Calculated properties

r2SCAN gives PdNiIn (space group P4/nmm) (on the lattice of PdNiGe) a ⟨dNN⟩ of 2.517 angstrom and a mean In-site bond distance (CN = 9) of 2.535 angstrom.
PBEsol predicts that a (0001)-oriented surface of NbCo2Ni intermetallic (space group R-3m) (film thickness 18.5 Å) has a ⟨dNN⟩ of 2.474 angstrom, a slab thickness between the outermost nuclei of 16.50 angstrom and a shortest nearest-neighbor distance of 2.419 angstrom.
r2SCAN gives a (110)-oriented surface of strontium silver oxide SrAgO2 (space group C2/m) (film thickness 20.0 Å) a ⟨dNN⟩ of 2.151 angstrom, a slab thickness between the outermost nuclei of 19.19 angstrom and a shortest nearest-neighbor distance of 1.957 angstrom.
HSE06 predicts that HgSc2Se2Te2 (space group C2) (on the lattice of HgGa2Se2Te2) has a ⟨dNN⟩ of 2.613 angstrom and a mean Sc-site bond distance (CN = 4) of 2.641 angstrom.
r2SCAN gives chalcopyrite ZnSnN2 (ε = +2% along [001], all other strain components zero) a ⟨dNN⟩ of 2.074 angstrom, a minimum first-shell distance around Zn of 2.071 angstrom and a d_max from Zn to its first coordination shell of 2.071 angstrom.
HSE06 predicts that the ordered In0.5Al0.5N (010) surface (space group Pna21) (film thickness 10.0 Å) has a ⟨dNN⟩ of 1.911 angstrom, a slab thickness between the outermost nuclei of 8.546 angstrom and a shortest nearest-neighbor distance of 1.778 angstrom.
PBEsol gives ordered AmOBr0.5Cl0.5 (space group P4mm) (+3% (100) biaxial strain, out-of-plane dimension fixed) a ⟨dNN⟩ of 2.580 angstrom, a minimum first-shell distance around Br of 3.238 angstrom and a d_max from Br to its first coordination shell of 3.528 angstrom.
r2SCAN predicts that a (110)-oriented surface of La2AgCu intermetallic (space group Pmc21) (film thickness 7.3 Å) has a ⟨dNN⟩ of 2.865 angstrom, a slab thickness between the outermost nuclei of 6.515 angstrom and a shortest nearest-neighbor distance of 2.700 angstrom.